DFT results

Crystal & Symmetry & System & Functional & Remark & Highest stable charge [e] & Lowest stable charge [e] \\
\hline
monoclinic HfO2 & P21/c & interstitial H & HSE06 & shallow levels aren't counted & 1 & -1 \\